Computed values

DFT (r2SCAN) predicts that the (301) surface of Nb2C (space group Pnma) has a surface energy per unit area of 2.86 J/m^2.
r²SCAN+rVV10 predicts that the (010) surface of Sn5TeSe4 (space group C2/m) (ending in Sn5TeSe4 over Sn5TeSe4) has a surface energy per unit area of 0.50 J/m^2.
DFT (r2SCAN) gives the (10-13) surface of η-MgZn2 (space group P63/mmc) a surface energy per unit area of 1.00 J/m^2.
r²SCAN+rVV10 predicts that the (211) surface of (SF3)(BF4) (space group Pnma) has a surface energy per unit area of 0.04 J/m^2.
r²SCAN+D3(BJ)-ATM gives the (11-20) MgCu2Se2 surface (space group R-3m, rhombohedral) (3.9-Å-thick slab) a surface energy per unit area of 0.53 J/m^2.
DFT (r2SCAN) gives the (101) CaGeN2 surface (space group P41212, tetragonal) a surface energy per unit area of 1.27 J/m^2.
DFT (r2SCAN) predicts that the (100) MgCd2O3 surface (space group Cmc21, orthorhombic) has a surface energy per unit area of 1.03 J/m^2.
r²SCAN+rVV10 gives the (211) surface of pyrochlore La2Hf2O7 (space group Fd-3m) a surface energy per unit area of 2.08 J/m^2.
DFT (r2SCAN) gives the (311) CuMn2S4 surface (space group Fd-3m, cubic) a surface energy per unit area of 0.62 J/m^2.
DFT (r2SCAN) predicts that the (110) surface of ScGa (space group Cmcm) (ending in Sc over Ga) has a surface energy per unit area of 1.71 J/m^2.
r²SCAN+rVV10 gives the (110) ordered Mg0.25Hg0.75Te surface (space group Pmn21, orthorhombic) (MgTe termination above HgTe) a surface energy per unit area of 0.29 J/m^2.
DFT (r2SCAN) gives the (101) Y7InV8O32 surface (space group I-4, tetragonal) a surface energy per unit area of 1.08 J/m^2.